Formula & Space group & Case & Functional & Remark & net magnetic moment μ [μB/atom] \\
\hline
CoAu2Al2 & I4/mmm & - & AM05 & - & 0.33 \\
BaPbCu2F8 & I422, No. 97 & - & r2SCAN+U & - & 0.00 \\
Au2GaBO4 & I-4, No. 82 & - & DFT (r2SCAN) & - & 0.00 \\
ordered W0.5Mo0.5S2 & P-6, No. 174 & - & r2SCAN+rVV10 & - & 0.00 \\
SnTa3S6 & P63/mcm, No. 193 & - & DFT (r2SCAN) & - & 0.00 \\
Ni2FeS3 & C2221, No. 20 & - & DFT (r2SCAN) & - & 0.00 \\
Pt4Ge & P4/mbm, No. 127 & - & DFT (PBEsol) & - & 0.00 \\
Mn4Co2Bi & Cmcm & - & DFT (r2SCAN) & - & 0.00 \\
Ti2Pd2Sn & Cmcm, No. 63 & - & DFT (r2SCAN) & - & 0.42 \\
spinel nickel germanate & - & pressurized to 7.5 GPa & DFT (PBEsol) & - & 0.57 \\
rubidium gadolinium bis(molybdate) & P-3m1, No. 164 & - & DFT (r2SCAN) & - & 0.58 \\
manganese tetrafluoride & P21/c, No. 14 & - & r2SCAN+U+rVV10 & - & 0.00 \\
Co2PdAuGe2 & Amm2 & - & DFT (r2SCAN) & - & 0.00 \\
MnPdO4 & P21/c, No. 14 & - & DFT (r2SCAN) & - & 0.00 \\
Ta3In & Pm-3n, No. 223 & - & r2SCAN+rVV10 & - & 0.00 \\
rhombohedral neodymium oxyfluoride & R-3m, No. 166 & - & vdW-DF3-opt2 & 4f moments left out & 0.00 \\